Formula & Space group & Functional & Remark & Result & lab value \\
\hline
Fe2 K1 S3 & Cmcm & r2SCAN meta-GGA & - & ΔE$_{hull}$ 0.0 meV atom⁻¹; cohesive energy (E$_{coh}$) 4.08 eV/atom; density 2.97 g cm⁻³ & density 3.029 g/cm³ (rasvumite, calculated from cell, X-ray) \\
Li6 S6 U1 & R$\bar{3}$m & r2SCAN meta-GGA & - & ΔE$_{hull}$ 51 meV atom⁻¹; cohesive energy (E$_{coh}$) 3.97 eV/atom; density 2.77 g cm⁻³; formation energy with SOC -1.469 eV/atom & - \\
C$_{16}$H$_{13}$BrO$_{2}$ & Cc & r²SCAN+rVV10 & - & ΔE$_{hull}$ 231 meV atom⁻¹; cohesive energy (E$_{coh}$) 5.11 eV/atom; density 1.74 g cm⁻³ & - \\
Ag2 F12 Sr5 & C2/m & r2SCAN meta-GGA & - & ΔE$_{hull}$ 105 meV atom⁻¹; cohesive energy (E$_{coh}$) 4.82 eV/atom; density 4.58 g cm⁻³ & - \\
Hg3 O6 S1 & P3$_{1}$ & r2SCAN meta-GGA & - & ΔE$_{hull}$ 0.0 meV atom⁻¹; cohesive energy (E$_{coh}$) 3.03 eV/atom; density 8.22 g cm⁻³; formation energy with SOC -0.882 eV/atom & Hg3 O6 S1 (schuetteite, P3121): formation enthalpy -932.4 kJ/mol (298.15 K); Hg3 O6 S1 (schuetteite, P3121): density 8.36 g/cm³ (calculated from cell, X-ray cell) \\
Cs2 F6 K1 Rh1 & Fm$\bar{3}$m & r2SCAN meta-GGA & - & ΔE$_{hull}$ 0.0 meV atom⁻¹; cohesive energy (E$_{coh}$) 3.96 eV/atom; density 4.66 g cm⁻³ & density 4.59 g/cm³ (elpasolite, powder) \\
CH8BeF4LiNO & #14 & r²SCAN+rVV10 & - & ΔE$_{hull}$ 34 meV atom⁻¹; cohesive energy (E$_{coh}$) 4.08 eV/atom; density 1.68 g cm⁻³ & - \\
Ag1 F6 H3 & P$\bar{1}$ & r²SCAN+rVV10 & - & ΔE$_{hull}$ 27 meV atom⁻¹; cohesive energy (E$_{coh}$) 3.00 eV/atom; density 3.52 g cm⁻³ & - \\
Cs2 Te3 Th1 & C2/m & r²SCAN+rVV10 & - & ΔE$_{hull}$ 0.0 meV atom⁻¹; cohesive energy (E$_{coh}$) 4.04 eV/atom; density 5.42 g cm⁻³; formation energy with SOC -1.464 eV/atom & - \\
C$_{16}$H$_{30}$NiO$_{6}$ & P$\bar{1}$ & r²SCAN+rVV10 & - & ΔE$_{hull}$ 115 meV atom⁻¹; cohesive energy (E$_{coh}$) 4.42 eV/atom; density 1.47 g cm⁻³ & - \\
Br2 O2 Sm1 Tb1 & P4mm & r²SCAN+rVV10 & 4f levels left out & ΔE$_{hull}$ 3 meV atom⁻¹; density 6.82 g cm⁻³ & - \\
Br5 Fe1 Pb1 Rb1 & C2/c & r²SCAN+U+rVV10 & - & ΔE$_{hull}$ 74 meV atom⁻¹; density 4.30 g cm⁻³; formation energy with SOC -1.124 eV/atom & - \\
Ca2 Ga1 Sb1 Se5 & Cmc2$_{1}$ & r²SCAN+rVV10 & - & ΔE$_{hull}$ 43 meV atom⁻¹; cohesive energy (E$_{coh}$) 3.91 eV/atom; density 4.94 g cm⁻³; formation energy with SOC -1.268 eV/atom & - \\
Cu6 F11 O1 & P1 & r2SCAN meta-GGA & - & ΔE$_{hull}$ 39 meV atom⁻¹; cohesive energy (E$_{coh}$) 3.68 eV/atom; density 5.02 g cm⁻³ & - \\
Rb2Mg3S4 & Ibam & r²SCAN+rVV10 & - & ΔE$_{hull}$ 0.0 meV atom⁻¹; cohesive energy (E$_{coh}$) 3.76 eV/atom; density 2.66 g cm⁻³ & - \\
As1 Fe1 K1 & P4/nmm & r²SCAN+rVV10 & - & ΔE$_{hull}$ 28 meV atom⁻¹; cohesive energy (E$_{coh}$) 3.34 eV/atom; density 4.18 g cm⁻³ & - \\
Al3 F12 Rb1 Tl2 & R$\bar{3}$m & r2SCAN meta-GGA & - & ΔE$_{hull}$ 14 meV atom⁻¹; cohesive energy (E$_{coh}$) 4.84 eV/atom; density 5.08 g cm⁻³; formation energy with SOC -3.357 eV/atom & - \\
Fe1 K2 O4 Sr1 & I$\bar{4}$ & r²SCAN+U & - & ΔE$_{hull}$ 66 meV atom⁻¹; density 3.44 g cm⁻³ & - \\
Ba2HfP2N6 & R-3m & r2SCAN meta-GGA & - & ΔE$_{hull}$ 96 meV atom⁻¹; cohesive energy (E$_{coh}$) 5.38 eV/atom; density 6.03 g cm⁻³; formation energy with SOC -1.204 eV/atom & - \\
Li1 N4 Re1 Sr2 & P2$_{1}$/m & r2SCAN meta-GGA & - & ΔE$_{hull}$ 0.0 meV atom⁻¹; cohesive energy (E$_{coh}$) 5.01 eV/atom; density 5.92 g cm⁻³; formation energy with SOC -1.016 eV/atom & - \\
S4 Sb1 Sr6 & Cmcm & r²SCAN+rVV10 & - & ΔE$_{hull}$ 46 meV atom⁻¹; cohesive energy (E$_{coh}$) 4.49 eV/atom; density 3.86 g cm⁻³; formation energy with SOC -2.061 eV/atom & - \\
Tl3NbS4 & I-43m & r²SCAN+rVV10 & - & ΔE$_{hull}$ 0.0 meV atom⁻¹; cohesive energy (E$_{coh}$) 4.04 eV/atom; density 6.22 g cm⁻³; formation energy with SOC -0.714 eV/atom & - \\
4H-ZnSe & - & r2SCAN meta-GGA & - & ΔE$_{hull}$ 0.0 meV atom⁻¹; cohesive energy (E$_{coh}$) 2.85 eV/atom; density 5.27 g cm⁻³ & ZnSe (stilleite, cubic, F-43m): density 5.263 g/cm³ (298 K, X-ray cell volume); ZnSe (zincblende, F-43m): cohesive energy 2.7 eV per atom \\
Br8 Mn3 Na2 & R$\bar{3}$m & r²SCAN+U+rVV10 & - & ΔE$_{hull}$ 21 meV atom⁻¹; density 3.89 g cm⁻³ & - \\